First-principles data

Compound	Symmetry	Case	experiment	Functional	Remark	Result
Sr3NiNb2O9	P-3m1	-	-	PBEsol+DMFT at 600 K	-	DMFT magnetic-ion character of the band-edge states (lesser of the two edge values, 0 if there is no gap or a broad band defines it) 1 %
wadsleyite-type Co2SiO4	-	-	Co2SiO4 (Pnma): ordered moment 3.9 μB (for Co, 4.2 K, Co1 (4a) site, neutron diffraction)	hybrid DFT (HSE06)	-	max abs(m) in Co atomic spheres 2.63 μB
V3WFe2	P4/mmm	-	-	DFT (r2SCAN)	-	V 3d PDOS per atom integrated over occupied states 3.9; vanadium 3d band centre (filled states only, Fermi level at zero) -2.10 eV; W 5d PDOS per atom integrated over occupied states 5.1; tungsten 5d band centre (filled states only, Fermi level at zero) -2.54 eV; Fe 3d PDOS per atom integrated over occupied states 6.7; iron 3d band centre (filled states only, Fermi level at zero) -2.93 eV
Nb6RhPd	I4/mmm	-	-	DFT (r2SCAN)	-	Drude plasma frequency 4.33 eV; Fermi velocity v_F (rms) 3.41 ×10⁵ m/s; ρ·λ 10.0 ×10⁻¹⁶ Ω m²; plasma frequency along the direction where it is lowest 3.69 eV; highest plasma frequency ω_p in any direction 4.62 eV; ρ × λ (best axis) 9.01 ×10⁻¹⁶ Ω m²
AlMoO3	P21/m	neutral Al vacancy defect, in the aluminum-rich limit	-	r2SCAN+U	-	E_form 6.55 eV
SrLa2TaS6Cl	P21	-	-	hybrid DFT (HSE06)	-	calculated E_g (direct) 2.57 eV
K2Si2O5	Cc	interstitial H atom	-	hybrid DFT (HSE06)	-	trap level E_t − E_v (1-/1+) 4.51 eV; trap depth E_c − E_t (1-/1+) 1.66 eV
ZnGaAsS	R3m	conduction electrons	-	HSE06 with spin–orbit coupling	-	thermopower S with 1e+18 carriers/cm³ at 900 K -407 uV/K; thermopower S with 1e+19 carriers/cm³ at 900 K -224 uV/K; thermopower S with 1e+20 carriers/cm³ at 900 K -130 uV/K
Ti2Mo2CN	Imm2	(010) surface, 6.3 Å film	-	DFT (r2SCAN)	-	average nearest-neighbor distance 2.026 Å; film thickness measured between the outermost atomic centers 4.626 Å; shortest interatomic distance 1.967 Å
Cs3La2TbTe6	C2/m	-	-	r2SCAN+rVV10	4f levels left out	energy above the hull (EAH) 4 meV per atom; density 5.33 g/cm3; formation energy with SOC -1.713 eV atom⁻¹
Sr5PtAu	P21/m	-	-	DFT (r2SCAN)	-	Drude plasma frequency 1.94 eV; Fermi velocity v_F (rms) 2.76 ×10⁵ m/s; ρ·λ 39.0 ×10⁻¹⁶ Ω m²; plasma frequency along the direction where it is lowest 1.68 eV; highest plasma frequency ω_p in any direction 2.15 eV; ρ × λ (best axis) 32.5 ×10⁻¹⁶ Ω m²
Ba3Ga2ZrO8	P-3m1	-	-	DFT (r2SCAN)	-	energy above the hull (EAH) 44 meV per atom; energy of cohesion 5.76 eV atom⁻¹; density 5.82 g/cm3
CuCd2GaTe4	I-42m	-	-	DFT (LDA)	-	ΔE_f -0.27 eV atom⁻¹
K3ZnF5	I4/mcm	-	-	hybrid DFT (HSE06)	-	calculated E_g (direct) 6.53 eV; calculated fundamental gap including spin–orbit effects 6.51 eV
MgInGa	Amm2	-	-	DFT (r2SCAN)	-	Ga 4p PDOS per atom integrated over occupied states 2.3; gallium 4p band centre (filled states only, Fermi level at zero) -3.28 eV
HfTi2Fe6Sn3	Immm	-	-	DFT-PBEsol	-	ΔE_f -0.33 eV atom⁻¹